Simulation summary

We ran r²SCAN on CaMgPd<sub>5</sub> (space group I-4m2) and found that its total spin moment is 0.00 μB per formula unit.
We ran r²SCAN on Hf2Ta2C3 (space group R-3m) and found that its total spin moment is 0.00 μB per formula unit.
When CoPd<sub>2</sub>Ni (space group P4/mmm) is calculated with HSE (remark: doubtful: it relaxed to a cell whose proportions differ from the given one's by over 8%), the magnetic moment per formula unit is 3.85 μB.
We ran r²SCAN+U on MgTi2O4 (space group I41/a) and found that its magnetic moment per formula unit is 0.00 μB.
When PbZr2O2 (space group I4/mmm) is calculated with r²SCAN (remark: the magnetic order is undecided), the magnetic moment per formula unit is 0.00 μB.
When Fe3CoAl6 (space group P4/mmm) is calculated with r²SCAN (remark: the magnetic order is undecided), the total magnetic moment is 0.73 μB/formula unit.
When Bi<sub>2</sub>UO<sub>6</sub> (space group P-3m1) is calculated with r²SCAN, the magnetic moment is 0.00 μB per formula unit.
We ran r²SCAN on RbTlSe<sub>3</sub> (space group P2<sub>1</sub>/c) and found that its total magnetic moment per formula unit is 0.00 μ_B.
We ran r²SCAN on CoPd<sub>5</sub>Pb<sub>2</sub>Bi<sub>2</sub>Se<sub>4</sub> (space group P1) (remark: the magnetic order is undecided) and found that its net magnetic moment is 1.70 μB/formula unit.
When GdTi16Ge15O47N (space group P1) is calculated with r²SCAN+U+rVV10 (remark: the magnetic order is undecided), the magnetic moment per formula unit is 7.00 μB.
When BaIrAs<sub>2</sub> (space group P2<sub>1</sub>/m) is calculated with r²SCAN, the net moment is 0.00 μB/formula unit.
We ran r²SCAN on Ag<sub>3</sub>HfF<sub>8</sub> (space group Pm-3m) and found that its magnetic moment per formula unit is 1.00 μB.
We ran r²SCAN on MgZr4O9 (space group C2/m) and found that its magnetic moment per formula unit is 0.00 μB.
When InMoF<sub>6</sub> (space group Imma) is calculated with GGA-PBEsol, the net moment is 0.00 μB/formula unit.
When Co<sub>3</sub>Rh<sub>4</sub>Pt (space group R-3m) is calculated with r²SCAN, the magnetic moment is 8.93 μB/formula unit.
When CrCu2 (space group I4/mmm) is calculated with rev-vdW-DF2, the magnetic moment is 0.00 μB per formula unit.
When CoMo<sub>2</sub>S<sub>4</sub> (space group C2/c) is calculated with r²SCAN, the net moment is 0.00 μB/formula unit.
We ran r²SCAN on Na<sub>4</sub>Ag<sub>2</sub>S<sub>3</sub> (space group C2) and found that its net moment is 0.00 μB/formula unit.
We ran r²SCAN on IrBe2B2 (space group P4/nmm) and found that its magnetic moment per formula unit is 0.00 μB.
We ran PBEsol+SOC on Gd<sub>3</sub>NbO<sub>7</sub> (space group C222<sub>1</sub>) (remark: other calculations of this phase find no net moment) and found that its total magnetic moment is 20.86 μB per formula unit.
When AlC<sub>2</sub>P (space group P-4m2) is calculated with r²SCAN, the total spin moment per formula unit is 0.00 μB.
We ran MS-B86bl on TiCrSn<sub>2</sub>O<sub>8</sub> (space group Immm) (remark: another spin order may be lower) and found that its total spin moment is 2.00 μB per formula unit.
When Lu<sub>2</sub>HgF<sub>8</sub> (space group C2/m) is calculated with HSE, the magnetic moment is 0.00 μB per formula unit.
We ran GGA-PBEsol on Ca<sub>2</sub>MnO<sub>3</sub> (space group Immm) (remark: other calculations of this phase find no net moment) and found that its net moment is 5.00 μB/formula unit.